{"formula": "CrRh", "sg": "Pmma", "xc": "r²SCAN", "average spin moment per Cr atom including induced moments [μB]": 2.59}
{"formula": "cubic C(110)/SrZn2P2(0001) interface", "xc": "r2SCAN+rVV10", "smallest cross-interface atomic separation [angstrom]": 1.96}
{"formula": "SiPo", "sg": "R3m", "xc": "r2SCAN+rVV10", "ρ_calc [g/cm3]": 7.15, "energy above the convex hull of competing phases [meV/atom]": 395, "cohesive energy Ec [eV/atom]": 3.25, "DOS at EF [per eV per atom]": 0.06}
{"formula": "Pd7Sn", "sg": "Fm-3m", "xc": "HSEsol", "wavenumber of the lowest-lying optical phonon at the Brillouin zone centre (negative if imaginary) [cm-1]": 73.61}
{"formula": "α-cobalt metavanadate", "sg": "C2/m", "xc": "r2SCAN+U shifted to the HSE06 gap", "refractive index extrapolated to infinite wavelength": 2.38, "electronic dielectric constant": 5.66, "n(589 nm)": 2.52, "optical birefringence (λ → ∞)": 0.246, "birefringence value (Δn) at λ = 589 nm": 0.299, "V-number": 12}
{"formula": "Ba2MnHfSe5", "sg": "Cmc21", "xc": "r2SCAN+rVV10", "average Bader charge of Ba [e]": 1.44, "average Bader charge of Mn [e]": 1.07, "average Bader charge of Hf [e]": 2.11, "average Bader charge of Se [e]": -1.22}
{"formula": "Hf4NbCN4", "sg": "R3m", "case": "neutral hydrogen interstitial, 30 atoms per supercell", "xc": "r²SCAN", "mean density of states in a window of roughly ±0.4 eV centred on EF [states/eV per atom]": 0.288}
{"formula": "Ti2Be2Ga", "sg": "P4/mbm", "xc": "r²SCAN", "magnetization M [Bohr magnetons per atom]": 0.0}
{"formula": "NaAgGa2S4", "sg": "I-4", "xc": "r²SCAN", "energy above the hull (EAH) [meV/atom]": 11, "cohesive energy Ec [eV/atom]": 3.55, "ρ_calc [g/cm3]": 3.72}
{"formula": "CSi5", "sg": "C222", "xc": "GGA-PBEsol", "calculated Eg [eV]": 0.0}
{"formula": "K2CaMnI6", "sg": "R-3", "xc": "HSE", "calculated Eg [eV]": 4.3}
{"formula": "LiPu(HF2)2F2", "sg": "P21/c", "xc": "r²SCAN", "magnetization M [Bohr magnetons per atom]": 0.5}
{"formula": "In0.8125Al0.1875As0.6875P0.3125/InP heterojunction grown on InP(001)", "xc": "HSE06 + spin-orbit coupling", "electron barrier from In0.8125Al0.1875As0.6875P0.3125 into InP [eV]": 0.068, "hole barrier from In0.8125Al0.1875As0.6875P0.3125 into InP [eV]": 0.275, "calculated energy gap of In0.8125Al0.1875As0.6875P0.3125 [eV]": 1.041, "calculated energy gap of InP [eV]": 1.384}
{"formula": "trigonal GeO2(10-10)/Ta3N5(001) interface, fit 2", "xc": "r2SCAN+rVV10", "smallest cross-interface atomic separation [angstrom]": 1.81}
{"formula": "RbLi2As", "sg": "Fm-3m", "xc": "PET-MAD-S 1.6 (machine-learned potential)", "wavenumber of the lowest-lying optical phonon at the Brillouin zone centre (negative if imaginary) [cm-1]": 96.06}
{"formula": "MnGa2O4 (manganese gallate)", "sg": "C2/m", "xc": "r2SCAN + spin-orbit coupling", "MAE density [MJ/m³]": 0.079, "magnetocrystalline anisotropy energy [meV per magnetic atom]": 0.037, "experimental value": "MnGa2O4 (spinel, Fd-3m): magnetic anisotropy constant -0.0041 MJ/m³ (antiferromagnetic state, derived from spin-reorientation field)"}
{"formula": "KMnTiS3", "sg": "P-1", "xc": "r²SCAN", "effective density of states in the valence band at 300 K [per cm³]": 4.2e+20, "splitting between the top valence band and the next same-spin band [eV]": 0.09, "energy separation between the spin-up and spin-down valence-band maxima [eV]": 0.06}
{"formula": "AgF2", "sg": "Immm", "xc": "r2SCAN+D3(BJ)", "remark": "doubtful", "average nearest-neighbor distance [angstrom]": 2.119, "cell parameter along the b axis [angstrom]": 4.443, "c-axis lattice parameter [angstrom]": 5.438}
{"formula": "Ca8AuIn2", "sg": "C2/m", "xc": "r²SCAN", "energy above the hull (EAH) [meV/atom]": 30, "cohesive energy Ec [eV/atom]": 2.70, "ρ_calc [g/cm3]": 3.49, "formation energy per atom including spin-orbit coupling [eV/atom]": -0.441}
{"formula": "Ba7SrTi8O24", "sg": "I4mm", "case": "oxygen monovacancy, 8d site (0.25, 0, 0.87)", "xc": "DD-RSH-CAM", "remark": "further charges may be stable; By its imaginary polar vibration the perfect crystal would distort at 0 K, and these numbers are for the undistorted form", "ε(2+/+) − Ev [eV]": 3.56}
{"formula": "La2Ni2Al", "sg": "Immm", "xc": "r²SCAN", "number of electrons in occupied 3p states per Al atom": 2.2, "mean energy of the filled aluminum 3p states measured from the Fermi level [eV]": -2.14}
{"formula": "CuGa2AsS2", "sg": "I-4m2", "case": "As vacancy", "xc": "r2SCAN with HSE06 band edges", "ε(+/-) − Ev [eV]": 0.33, "Ec − ε(+/-) [eV]": 0.83}
{"formula": "LuP2O2N3", "sg": "P21/c", "xc": "r²SCAN", "compression modulus [GPa]": 161}
{"formula": "BaCuCrTe3", "sg": "P21/m", "xc": "r2SCAN+rVV10", "magnetization M [Bohr magnetons per atom]": 0.0}
{"formula": "MnSn2 (manganese distannide)", "sg": "I4/mcm", "case": "+1.2% (110) biaxial strain", "xc": "r²SCAN", "lattice parameter along the a axis [angstrom]": 6.765, "c-axis lattice parameter [angstrom]": 5.722, "ρ_calc [g/cm3]": 7.416, "average nearest-neighbor distance [angstrom]": 2.890, "distance from tin to the closest atom in its first coordination shell [angstrom]": 2.888, "maximum first-shell Sn–neighbour separation r_max [angstrom]": 3.626, "experimental value": "unstrained MnSn2 (tI12, I4/mcm): a = 6.66 Å"}
{"formula": "CsHgMoCl6", "sg": "P312", "xc": "HSE", "calculated smallest direct band-gap energy Eg,dir [eV]": 3.00}
{"formula": "Mg2Au8Sn", "sg": "Immm", "xc": "r²SCAN", "electric field gradient Vzz at Mg [×10²¹ V/m²]": -1.24, "magnesium electric field gradient (EFG) asymmetry parameter": 0.30, "Mg quadrupolar coupling magnitude [MHz]": 5.96, "highest-frequency Mg NQR line [MHz]": 1.76, "electric field gradient Vzz at Sn [×10²¹ V/m²]": 16.2, "tin electric field gradient (EFG) asymmetry parameter": 0.31}
{"formula": "P-3m1 MgCl2(0001) on F-43m CdSe(110)", "xc": "r2SCAN+rVV10", "work of separation [J/m²]": 0.145, "smallest cross-interface atomic separation [angstrom]": 3.45, "potential step due to the interface dipole [eV]": -0.0984}
{"formula": "Li2C2", "sg": "Immm", "xc": "r²SCAN", "ΔHf [eV/atom]": -0.1, "experimental value": "formation enthalpy -13.9 kcal/mol"}
{"formula": "LiAm5Se8", "sg": "I-4", "xc": "r²SCAN", "magnetization M [Bohr magnetons per atom]": 2.1}
{"formula": "Cs2RuF6", "sg": "P-3m1", "xc": "HSEsol", "highest spin magnetic moment among all atomic sites [μB]": 1.648}
{"formula": "Zn3Al4Cr2O12", "sg": "C2/m", "xc": "r2SCAN+U", "average Bader charge of Zn [e]": 1.34, "average Bader charge of Al [e]": 2.58, "average Bader charge of Cr [e]": 1.85, "average Bader charge of O [e]": -1.50}